{"formula": "ReFeCo", "sg": "P3m1", "xc": "hybrid DFT (HSE06)", "remark": "another spin order may be lower", "net magnetic moment [μB per formula unit]": 5.66}
{"formula": "rhombohedral diantimony triselenide", "xc": "r2SCAN+D4", "net magnetic moment [μB per formula unit]": 0.00}
{"formula": "K2MnI6", "sg": "Fm-3m", "xc": "hybrid DFT (HSE06)", "remark": "another spin order may be lower", "net magnetic moment [μB per formula unit]": 3.01}
{"formula": "RbOH·H2O", "sg": "Cmc21", "xc": "optB86b-vdW", "net magnetic moment [μB per formula unit]": 0.00}
{"formula": "V4GaC2S", "sg": "#187", "xc": "DFT (r2SCAN)", "net magnetic moment [μB per formula unit]": 0.00}
{"formula": "Hf24MnSi15", "sg": "#44", "xc": "DFT-PBEsol", "remark": "the magnetic order is undecided", "net magnetic moment [μB per formula unit]": 0.00}
{"formula": "VNiSb", "sg": "P63/mmc", "xc": "hybrid DFT (HSE06)", "remark": "other calculations of this phase find no net moment", "net magnetic moment [μB per formula unit]": 1.84}
{"formula": "NaLi2Mg2H7", "sg": "I4/mmm", "xc": "DFT (r2SCAN)", "net magnetic moment [μB per formula unit]": 0.00}
{"formula": "Ca2TaMoO6", "sg": "P21/c", "xc": "r2SCAN+U", "net magnetic moment [μB per formula unit]": 0.00}
{"formula": "CaMnGeO5", "sg": "#15", "xc": "DFT (r2SCAN)", "net magnetic moment [μB per formula unit]": 0.00}
{"formula": "Li2FeNiO4", "sg": "#119", "xc": "vdW-DF-cx", "remark": "other calculations of this phase find no net moment", "net magnetic moment [μB per formula unit]": 3.35}
{"formula": "Cr4Mn3AlB16", "sg": "#156", "xc": "revTPSS", "net magnetic moment [μB per formula unit]": 0.00}
{"formula": "Na3Cu2As2", "sg": "#6", "xc": "DFT (r2SCAN)", "remark": "the magnetic order is undecided", "net magnetic moment [μB per formula unit]": 0.35}
{"formula": "Fe3Pd2", "sg": "#139", "xc": "LDA (VWN)", "net magnetic moment [μB per formula unit]": 8.99}
{"formula": "Ba3ZrO5", "sg": "#25", "xc": "DFT (r2SCAN)", "net magnetic moment [μB per formula unit]": 0.00}
{"formula": "AcNi2As2", "sg": "#62", "xc": "DFT-PBEsol", "net magnetic moment [μB per formula unit]": 0.00}
{"formula": "SrPtSb-type BaPtAs", "xc": "DFT (r2SCAN)", "net magnetic moment [μB per formula unit]": 0.00}
{"formula": "CaZn15Ge16O48", "sg": "R3", "xc": "r2SCANh", "net magnetic moment [μB per formula unit]": 0.00}
{"formula": "VAl2Fe", "sg": "I4/mmm", "xc": "TASK", "remark": "another spin order may be lower", "net magnetic moment [μB per formula unit]": 4.07}
{"formula": "InSn4Te5", "sg": "I4/m", "xc": "DFT (r2SCAN)", "net magnetic moment [μB per formula unit]": 0.00}
{"formula": "Hg2CdI4", "sg": "#121", "xc": "r2SCAN+rVV10", "net magnetic moment [μB per formula unit]": 0.00}
{"formula": "IrSiPo", "sg": "#14", "xc": "r2SCANh", "net magnetic moment [μB per formula unit]": 0.00}
{"formula": "KBOC", "sg": "#160", "xc": "DFT (r2SCAN)", "net magnetic moment [μB per formula unit]": 0.00}
{"formula": "CsNiZn3F9", "sg": "#188", "xc": "PBE+U", "remark": "another spin order may be lower", "net magnetic moment [μB per formula unit]": 2.00}